Simulation summary

| compound | space group | theory | result |
|---|---|---|---|
| Fe6GaAl5 | Cmmm | r2SCAN | orbital-resolved DOS at EF for Fe 3d (eV⁻¹ per Fe atom) 0.32; orbital-resolved DOS at EF for Ga 4s (eV⁻¹ per Ga atom) 0.006; orbital-resolved DOS at EF for Ga 4p (eV⁻¹ per Ga atom) 0.089; orbital-resolved DOS at EF for Al 3p (eV⁻¹ per Al atom) 0.073 |
| Pt2GaGe | Pmmn | r2SCAN | orbital-resolved DOS at EF for Pt 5d (eV⁻¹ per Pt atom) 0.21; orbital-resolved DOS at EF for Ga 4s (eV⁻¹ per Ga atom) 0.061; orbital-resolved DOS at EF for Ga 4p (eV⁻¹ per Ga atom) 0.30; orbital-resolved DOS at EF for Ge 4s (eV⁻¹ per Ge atom) 0.064; orbital-resolved DOS at EF for Ge 4p (eV⁻¹ per Ge atom) 0.38 |
| Ta2RhB2 | P4/mbm | r2SCAN | orbital-resolved DOS at EF for Ta 5d (eV⁻¹ per Ta atom) 0.75; orbital-resolved DOS at EF for Rh 4d (eV⁻¹ per Rh atom) 0.68; orbital-resolved DOS at EF for B 2p (eV⁻¹ per B atom) 0.085 |
| BaPdAuGe2 | P4/nmm | r2SCAN | orbital-resolved DOS at EF for Ba 5d (eV⁻¹ per Ba atom) 0.53; orbital-resolved DOS at EF for Pd 4d (eV⁻¹ per Pd atom) 0.28; orbital-resolved DOS at EF for Au 5d (eV⁻¹ per Au atom) 0.16; orbital-resolved DOS at EF for Ge 4s (eV⁻¹ per Ge atom) 0.054; orbital-resolved DOS at EF for Ge 4p (eV⁻¹ per Ge atom) 0.64 |
| Sr3IrAu | C2/m | r2SCAN | orbital-resolved DOS at EF for Sr 4d (eV⁻¹ per Sr atom) 0.53; orbital-resolved DOS at EF for Ir 5d (eV⁻¹ per Ir atom) 0.46; orbital-resolved DOS at EF for Au 5d (eV⁻¹ per Au atom) 0.022 |
| IrCuB | Fdd2 | r2SCAN | orbital-resolved DOS at EF for Ir 5d (eV⁻¹ per Ir atom) 0.21; orbital-resolved DOS at EF for Cu 3d (eV⁻¹ per Cu atom) 0.053; orbital-resolved DOS at EF for B 2p (eV⁻¹ per B atom) 0.11 |
| Sc2HfRu3Ge3 | Amm2 | r2SCAN | orbital-resolved DOS at EF for Sc 3d (eV⁻¹ per Sc atom) 0.34; orbital-resolved DOS at EF for Hf 5d (eV⁻¹ per Hf atom) 0.42; orbital-resolved DOS at EF for Ru 4d (eV⁻¹ per Ru atom) 0.51; orbital-resolved DOS at EF for Ge 4s (eV⁻¹ per Ge atom) 0.017; orbital-resolved DOS at EF for Ge 4p (eV⁻¹ per Ge atom) 0.15 |
| NbNiRhIr | Pmmm | r2SCAN | orbital-resolved DOS at EF for Nb 4d (eV⁻¹ per Nb atom) 0.18; orbital-resolved DOS at EF for Ni 3d (eV⁻¹ per Ni atom) 0.48; orbital-resolved DOS at EF for Rh 4d (eV⁻¹ per Rh atom) 0.38; orbital-resolved DOS at EF for Ir 5d (eV⁻¹ per Ir atom) 0.36 |